| crystal | symmetry | method | result |
|---|---|---|---|
| half-Heusler TiPtGe | F4̄3m, cubic | DFT-PBEsol | volume of the unit cell 207.3 Å³; number of formula units Z 4; volume per atom 17.28 Å³ |
| InGaP₂ | P3m1, trigonal | PET-OMat-S+D3(BJ) (machine-learned potential) | volume of the unit cell 182.8 Å³; number of formula units Z 2 |
| TiN | Pm3̄m, cubic | DFT-r2SCAN | volume of the unit cell 69.70 Å³; number of formula units Z 3; volume per atom 11.62 Å³ |
| Sc₅GaTe₄ | I4/m, tetragonal | DFT-r2SCAN | volume of the unit cell (20 atoms) 497.8 Å³ |
| V2Ga5 | P4/mbm | DFT-PBE | volume of the unit cell 216.7 Å³; number of atoms in the cell 14 |
| Bi₇Ni₃GaSiO₂₄ | P2/c, monoclinic | r2SCAN+U | volume of the unit cell (72 atoms) 865.4 Å³ |
| CuAlI4 | I222 | DFT-HSE06 | volume of the unit cell (12 atoms) 562.7 Å³ |
| Fe₁₀Si | C2/m, monoclinic | DFT-PBEsol | volume of the unit cell (Z = 2) 237.1 Å³ |
| Lu2SnGeO7 | Imma | DFT-PBEsol | volume of the unit cell 510.6 Å³; number of formula units Z 4; volume per atom 11.60 Å³ |
| Sr3CuAsTe2 | P63/mmc | r2SCAN+rVV10 | volume of the unit cell 419.2 Å³; number of atoms in the cell 14 |
| In₄Sb₃Bi | P4̄3m, cubic | DFT-PBEsol | volume of the unit cell 283.8 Å³; number of atoms in the cell 8 |
| K₂PtS₂ | Cmc2₁, orthorhombic | revPBE0 | volume of the unit cell 517.2 Å³; number of atoms in the cell 20 |
| PdNi₆ | R3̄m, rhombohedral | DFT-PBEsol | volume of the unit cell (hexagonal axes) 233.6 Å³; number of atoms in the cell 21 |
| LaNiRu | Imma | DFT-PBEsol | volume of the unit cell 204.0 Å³; number of atoms in the cell 12 |
| Ta₃N₅ | Cmcm, orthorhombic | DFT-PBEsol | volume of the unit cell (Z = 4) 406.7 Å³ |
| CsSrI3 | P1 | DFT-PBE | volume of the unit cell 274.8 Å³; number of formula units Z 1 |